DFT results

Q: What does DFT (PBEsol) give for Pd4Ge (Cmmm)?
A: The unit-cell volume is 154.7 Å³ and the number of formula units Z is 2.

Q: What does DFT (PBEsol) give for MgZnHfTiN4 (P2/m)?
A: The unit-cell volume (8 atoms) is 82.92 Å³.

Task: estimate the PET-OMat-S (machine-learned potential) result for cubic Laves phase YIr2.
Answer: unit-cell volume 435.4 Å³ and number of atoms in the cell 24

Q: What does DFT-LDA give for half-Heusler LuPdSb (#216)?
A: The unit-cell volume is 258.1 Å³ and the number of formula units Z is 4.

Q: What does SevenNet-0 (machine-learned potential) give for CaY2O4 (Fd-3m)?
A: The unit-cell volume (56 atoms) is 907.3 Å³ and the volume per atom is 16.20 Å³.

Q: What does HSE06+D3(BJ) give for 3R-TaSe2 (#160)?
A: The unit-cell volume (hexagonal axes) is 183.9 Å³ and the number of formula units Z is 3.

Task: estimate the MACE-MPA-0 (machine-learned potential) result for ZrRuCoAl (#216).
Answer: unit-cell volume 236.7 Å³ and number of formula units Z 4

Q: What does CHGNet 0.3.0 (machine-learned potential) give for Sr2IrO4 (#139)?
A: The unit-cell volume (14 atoms) is 200.0 Å³.

Q: What does r2SCAN meta-GGA give for AuPd (#141)?
A: The unit-cell volume (Z = 4) is 129.5 Å³.

Task: estimate the DFT (PBEsol) result for ScGaAl2P4 (Pm).
Answer: unit-cell volume 344.3 Å³, number of formula units Z 2 and volume per atom 21.52 Å³

Q: What does rev-vdW-DF2 give for H4CdZnO4 (#10)?
A: The unit-cell volume is 91.02 Å³ and the number of atoms in the cell is 10.

Q: What does r²SCAN+U give for Ca3Fe7O13 (#8)?
A: The unit-cell volume is 714.4 Å³ and the number of atoms in the cell is 46.

Q: What does DFT-LDA give for B2 NiAl (#221)?
A: The unit-cell volume (Z = 1) is 22.76 Å³.

Q: What does rVV10 give for 1T-TiS2?
A: The unit-cell volume (3 atoms) is 58.61 Å³.

Q: What does DFT (PBEsol) give for InSc2AlO6 (Cm)?
A: The unit-cell volume is 230.0 Å³ and the number of formula units Z is 2.

Q: What does DFT (PBE) give for Cs4HFI2 (#65)?
A: The unit-cell volume is 702.5 Å³, the number of formula units Z is 2 and the volume per atom is 43.91 Å³.

Task: estimate the r²SCAN+rVV10 result for P4O9 (#167).
Answer: unit-cell volume (hexagonal axes, 156 atoms) 1908 Å³ and volume per atom 12.23 Å³

Q: What does MACE-MPA-0 (machine-learned potential) give for Cd2SrIrO6 (#225)?
A: The unit-cell volume (Z = 4) is 621.6 Å³.

Task: estimate the r²SCAN+rVV10 result for CaYNi2 (P4/mmm).
Answer: unit-cell volume 77.07 Å³ and number of atoms in the cell 4

Q: What does r2SCAN meta-GGA give for AuSb2As (R-3m)?
A: The unit-cell volume (hexagonal axes, 12 atoms) is 283.2 Å³.

Q: What does SevenNet-0 (machine-learned potential) give for alpha-quartz SiO2 (P3221)?
A: The unit-cell volume (9 atoms) is 120.3 Å³.

Task: estimate the r2SCAN meta-GGA result for GaAlP2 (#160).
Answer: unit-cell volume (hexagonal axes) 247.0 Å³ and number of formula units Z 3

Q: What does r2SCAN meta-GGA give for PbS2 (I4/mcm)?
A: The unit-cell volume (Z = 4) is 286.7 Å³.

Task: estimate the r²SCAN+rVV10 result for BiIrS (P213).
Answer: unit-cell volume 233.9 Å³, number of formula units Z 4 and volume per atom 19.49 Å³

Q: What does r2SCAN meta-GGA give for Ti2PtAu (#65)?
A: The unit-cell volume (8 atoms) is 126.7 Å³.

Task: estimate the rev-vdW-DF2 result for V6IrNi (#200).
Answer: unit-cell volume 104.1 Å³ and number of formula units Z 1

Q: What does HSE06 hybrid DFT give for Rb2NbO3F (#107)?
A: The unit-cell volume is 233.7 Å³ and the number of formula units Z is 2.

Q: What does r2SCAN meta-GGA give for BeCd2S3 (#36)?
A: The unit-cell volume (24 atoms) is 503.8 Å³.

Q: What does EAM (force field) give for Mo6AlPt (#200)?
A: The unit-cell volume (Z = 1) is 129.8 Å³.

Q: What does TPSS give for MgTaZn2 (#225)?
A: The unit-cell volume (Z = 4) is 255.1 Å³.

Q: What does MACE-MPA-0 (machine-learned potential) give for α-LiAlO2 (#166)?
A: The unit-cell volume (hexagonal axes, 12 atoms) is 99.85 Å³.

Task: estimate the DFT (PBEsol) result for SrVCoP2 (I-4m2).
Answer: unit-cell volume 170.1 Å³, number of formula units Z 2 and volume per atom 17.01 Å³